{"compound": "Ga3V", "space_group": "I4/mmm, tetragonal", "method": "r²SCAN", "conventional cell volume (8 atoms) [Å³]": 115.1}
{"compound": "B11 AgZr", "method": "r²SCANh", "conventional cell volume (Z = 2) [Å³]": 79.92}
{"compound": "Ga2PdLi", "space_group": "Fm-3m, cubic", "method": "r²SCAN", "conventional cell volume (16 atoms) [Å³]": 228.0}
{"compound": "Cu2MnCr2WSr3", "space_group": "P-3m1, trigonal", "method": "r²SCAN", "conventional cell volume [Å³]": 950.0, "number of atoms in the cell": 36}
{"compound": "KGdMo2O8", "space_group": "Pbcn", "method": "r²SCAN", "conventional cell volume (48 atoms) [Å³]": 754.6, "volume per atom [Å³]": 15.72}
{"compound": "YRuAsO", "space_group": "P4/nmm", "method": "r²SCAN", "conventional cell volume [Å³]": 130.7, "number of atoms in the cell": 8}
{"compound": "selenium dioxide", "space_group": "Cc, monoclinic", "method": "DFT-LDA", "conventional cell volume [Å³]": 311.6, "number of formula units Z": 8}
{"compound": "Ti3S", "space_group": "Cmcm, orthorhombic", "method": "PET-MAD-S 1.6 (machine-learned potential)", "conventional cell volume [Å³]": 241.1, "number of atoms in the cell": 16, "volume per atom [Å³]": 15.07}
{"compound": "beryllium metaphosphate", "space_group": "C2, monoclinic", "method": "r²SCAN+rVV10", "conventional cell volume [Å³]": 250.2, "number of formula units Z": 2, "volume per atom [Å³]": 13.90}
{"compound": "NbZrCO", "space_group": "P4/mmm, tetragonal", "method": "WC", "conventional cell volume [Å³]": 45.97, "number of atoms in the cell": 4}
{"compound": "InCuPr", "space_group": "P-62m, hexagonal", "method": "r²SCAN+rVV10", "conventional cell volume [Å³]": 202.3, "number of atoms in the cell": 9}
{"compound": "Sn2STe2Se", "space_group": "P2/m, monoclinic", "method": "PBE+D3(BJ)", "conventional cell volume (12 atoms) [Å³]": 331.0}
{"compound": "Sc3BiTe6", "space_group": "P4/mmm, tetragonal", "method": "r²SCAN+rVV10", "conventional cell volume [Å³]": 293.6, "number of formula units Z": 1}
{"compound": "TiSi2O6", "space_group": "C2, monoclinic", "method": "GGA-PBE", "conventional cell volume [Å³]": 276.8, "number of atoms in the cell": 18, "volume per atom [Å³]": 15.38}
{"compound": "C14H8N2O2", "space_group": "P2_1/c, monoclinic", "method": "r²SCAN+rVV10", "conventional cell volume [Å³]": 507.0, "number of formula units Z": 2}
{"compound": "chromium trioxide", "space_group": "Pnma, orthorhombic", "method": "r²SCAN+rVV10", "conventional cell volume [Å³]": 192.8, "number of formula units Z": 4}